Simulation summary

A15 niobium stannide (Nb3Sn) by r²SCAN, harmonic => ratio of the frequencies just above and just below the lowest phonon gap in r2SCAN (1 for a gapless spectrum) 1, zero-point energy EZP from r2SCAN phonons 26.4 meV/atom, DFT (r2SCAN) vibrational entropy at T = 298 K 146.4 J/(mol K)
ZnSnBi2 (space group I-42d, no. 122) by r²SCAN, harmonic => ratio of the frequencies just above and just below the lowest phonon gap in r2SCAN (1 for a gapless spectrum) 1.32, zero-point energy EZP from r2SCAN phonons 19.0 meV/atom, DFT (r2SCAN) vibrational entropy at T = 298 K 190.8 J/(mol K)
Cu15Te8 (space group P3m1, no. 156), element: Cu by r²SCAN+rVV10, harmonic => ratio of the frequencies just above and just below the lowest phonon gap in r2SCAN (1 for a gapless spectrum) 1, zero-point energy EZP from r2SCAN phonons 22.4 meV/atom, DFT (r2SCAN) vibrational entropy at T = 298 K 959 J/(mol K), mean vibration frequency of copper atoms with the r²SCAN meta-GGA 124 cm^-1, copper mean force constant ⟨F⟩ calculated with r2SCAN 68 N/m, RMS displacement of Cu along one axis at 0 K (r2SCAN) 0.0526 Å
Cu6Zn2Al (space group Immm, no. 71) by r²SCAN, harmonic => ratio of the frequencies just above and just below the lowest phonon gap in r2SCAN (1 for a gapless spectrum) 1.22, zero-point energy EZP from r2SCAN phonons 31.4 meV/atom, DFT (r2SCAN) vibrational entropy at T = 298 K 294.3 J/(mol K)